Simulation summary

Calculations on ScNiRh4In2 [P4/mmm] with r²SCAN yield a Vzz at the Sc nucleus of -0.04 ×10²¹ V/m², a scandium electric field gradient (EFG) asymmetry parameter of 0.00, a size of the Sc NMR quadrupolar coupling CQ of 0.226 MHz, a frequency of the uppermost Sc NQR line of 0.048 MHz, a Vzz at the Ni nucleus of 8.62 ×10²¹ V/m² and a nickel electric field gradient (EFG) asymmetry parameter of 0.00.

Calculations on Sc5ZrZn4 [P4/mmm] with r²SCAN yield a Vzz at the Zr nucleus of 2.00 ×10²¹ V/m², a zirconium electric field gradient (EFG) asymmetry parameter of 0.00, a size of the Zr NMR quadrupolar coupling CQ of 8.51 MHz and a frequency of the uppermost Zr NQR line of 2.55 MHz.

With r²SCAN, we obtain for LaAu3Ga7 [R-3c] a Vzz at the La nucleus of 1.25 ×10²¹ V/m², a lanthanum electric field gradient (EFG) asymmetry parameter of 0.00, a size of the La NMR quadrupolar coupling CQ of 6.23 MHz and a frequency of the uppermost La NQR line of 1.33 MHz.

With r²SCAN, we obtain for Ba2Pt6SnP [C2/m] a Vzz at the P nucleus of 1.79 ×10²¹ V/m² and a phosphorus electric field gradient (EFG) asymmetry parameter of 0.57.

Calculations on NiPTe [Pbcn] with r²SCAN+rVV10 yield a Vzz at the Ni nucleus of -9.35 ×10²¹ V/m², a nickel electric field gradient (EFG) asymmetry parameter of 0.03, a size of the Ni NMR quadrupolar coupling CQ of 36.6 MHz, a frequency of the uppermost Ni NQR line of 18.3 MHz, a Vzz at the P nucleus of -7.37 ×10²¹ V/m² and a phosphorus electric field gradient (EFG) asymmetry parameter of 0.95.

Calculations on AgBiSe2 (silver bismuth selenide) [R-3m] with r²SCAN+rVV10 yield a Vzz at the Se nucleus of 6.54 ×10²¹ V/m² and a selenium electric field gradient (EFG) asymmetry parameter of 0.00.

With r²SCAN+rVV10, we obtain for Hg2SnGeAs4 [I-4] a Vzz at the As nucleus of -11.4 ×10²¹ V/m², an arsenic electric field gradient (EFG) asymmetry parameter of 0.80, a size of the As NMR quadrupolar coupling CQ of 85.6 MHz and a frequency of the uppermost As NQR line of 47.2 MHz.

Calculations on Rb2AgBi [Cmcm] with r²SCAN+rVV10 yield a Vzz at the Bi nucleus of -23.4 ×10²¹ V/m², a bismuth electric field gradient (EFG) asymmetry parameter of 0.89, a size of the Bi NMR quadrupolar coupling CQ of 239 MHz and a frequency of the uppermost Bi NQR line of 37.2 MHz.

With r²SCAN, we obtain for Mg5RhPd4 [P4/mmm] a Vzz at the Rh nucleus of 1.65 ×10²¹ V/m² and a rhodium electric field gradient (EFG) asymmetry parameter of 0.00.

With r²SCAN, we obtain for La3Pd7Ga2 [I4/mmm] a Vzz at the Ga nucleus of -3.45 ×10²¹ V/m², a gallium electric field gradient (EFG) asymmetry parameter of 0.00, a size of the Ga NMR quadrupolar coupling CQ of 14.2 MHz and a frequency of the uppermost Ga NQR line of 7.12 MHz.

Calculations on ZrRhPdPt [Pmmm] with r²SCAN yield a Vzz at the Pd nucleus of -5.60 ×10²¹ V/m², a palladium electric field gradient (EFG) asymmetry parameter of 0.14, a size of the Pd NMR quadrupolar coupling CQ of 89.4 MHz and a frequency of the uppermost Pd NQR line of 26.7 MHz.

With r²SCAN, we obtain for La2Mg12Ga7 [P-3] a Vzz at the La nucleus of -6.26 ×10²¹ V/m², a lanthanum electric field gradient (EFG) asymmetry parameter of 0.00, a size of the La NMR quadrupolar coupling CQ of 31.2 MHz and a frequency of the uppermost La NQR line of 6.68 MHz.

Calculations on La2Pd3Ge4Si [P-4m2] with r²SCAN yield a Vzz at the La nucleus of 3.98 ×10²¹ V/m², a lanthanum electric field gradient (EFG) asymmetry parameter of 0.92, a size of the La NMR quadrupolar coupling CQ of 19.8 MHz, a frequency of the uppermost La NQR line of 3.87 MHz, a Vzz at the Si nucleus of -4.81 ×10²¹ V/m² and a silicon electric field gradient (EFG) asymmetry parameter of 0.00.

With r²SCAN, we obtain for Fe2SbTe3 [Pm] a Vzz at the Sb nucleus of 28.2 ×10²¹ V/m², an antimony electric field gradient (EFG) asymmetry parameter of 0.59, a size of the Sb NMR quadrupolar coupling CQ of 370 MHz and a frequency of the uppermost Sb NQR line of 105 MHz.

With r²SCAN+U, we obtain for BaAgCoF6 [P1] a Vzz at the Co nucleus of 19.7 ×10²¹ V/m², a cobalt electric field gradient (EFG) asymmetry parameter of 0.08, a size of the Co NMR quadrupolar coupling CQ of 200 MHz and a frequency of the uppermost Co NQR line of 42.9 MHz.

With r²SCAN+U, we obtain for LiTlNpI6 [P-31c] a Vzz at the Li nucleus of 0.00 ×10²¹ V/m², a Vzz at the Tl nucleus of -2.01 ×10²¹ V/m², a thallium electric field gradient (EFG) asymmetry parameter of 0.00, a Vzz at the I nucleus of 17.1 ×10²¹ V/m², an iodine electric field gradient (EFG) asymmetry parameter of 0.79 and a size of the I NMR quadrupolar coupling CQ of 285 MHz.

Calculations on RbCdAuSe2 [Cmme] with r²SCAN+rVV10 yield a Vzz at the Rb nucleus of 1.13 ×10²¹ V/m², a size of the Rb NMR quadrupolar coupling CQ of 3.64 MHz, a frequency of the uppermost Rb NQR line of 1.82 MHz, a Vzz at the Cd nucleus of 5.74 ×10²¹ V/m² and a cadmium electric field gradient (EFG) asymmetry parameter of 0.53.

Calculations on FrBiS2 [R-3m] with r²SCAN+rVV10 yield a Vzz at the Fr nucleus of -39.2 ×10²¹ V/m², a francium electric field gradient (EFG) asymmetry parameter of 0.00, a Vzz at the Bi nucleus of 2.98 ×10²¹ V/m², a bismuth electric field gradient (EFG) asymmetry parameter of 0.00, a size of the Bi NMR quadrupolar coupling CQ of 30.4 MHz and a frequency of the uppermost Bi NQR line of 5.06 MHz.

Calculations on Ti2Ta3Mo4 [P-3m1] with r²SCAN yield a Vzz at the Ti nucleus of 0.11 ×10²¹ V/m², a titanium electric field gradient (EFG) asymmetry parameter of 0.00, a size of the Ti NMR quadrupolar coupling CQ of 0.676 MHz and a frequency of the uppermost Ti NQR line of 0.145 MHz.

With r²SCAN, we obtain for NiRhSn2 [Pnnm] a Vzz at the Sn nucleus of 11.1 ×10²¹ V/m² and a tin electric field gradient (EFG) asymmetry parameter of 0.37.

With r²SCAN, we obtain for YScTi2Ge2 [P4mm] a Vzz at the Y nucleus of -3.89 ×10²¹ V/m², an yttrium electric field gradient (EFG) asymmetry parameter of 0.00, a Vzz at the Sc nucleus of -1.49 ×10²¹ V/m², a scandium electric field gradient (EFG) asymmetry parameter of 0.00, a size of the Sc NMR quadrupolar coupling CQ of 7.95 MHz and a frequency of the uppermost Sc NQR line of 1.70 MHz.

With r²SCAN, we obtain for CaNiPdP2 [I-4m2] a Vzz at the Ca nucleus of -0.55 ×10²¹ V/m², a calcium electric field gradient (EFG) asymmetry parameter of 0.00, a size of the Ca NMR quadrupolar coupling CQ of 0.546 MHz, a frequency of the uppermost Ca NQR line of 0.117 MHz, a Vzz at the Ni nucleus of 0.87 ×10²¹ V/m² and a nickel electric field gradient (EFG) asymmetry parameter of 0.00.

Calculations on ScPd4Au4 [I4/mmm] with r²SCAN yield a Vzz at the Sc nucleus of 0.08 ×10²¹ V/m², a scandium electric field gradient (EFG) asymmetry parameter of 0.00, a size of the Sc NMR quadrupolar coupling CQ of 0.425 MHz, a frequency of the uppermost Sc NQR line of 0.091 MHz, a Vzz at the Pd nucleus of 5.05 ×10²¹ V/m² and a palladium electric field gradient (EFG) asymmetry parameter of 0.22.

Calculations on CsLaSn2Br8 [P-1] with r²SCAN+rVV10 yield a Vzz at the Cs nucleus of -8.29 ×10²¹ V/m², a cesium electric field gradient (EFG) asymmetry parameter of 0.90, a size of the Cs NMR quadrupolar coupling CQ of 0.687 MHz, a frequency of the uppermost Cs NQR line of 0.134 MHz, a Vzz at the La nucleus of 6.07 ×10²¹ V/m² and a lanthanum electric field gradient (EFG) asymmetry parameter of 0.16.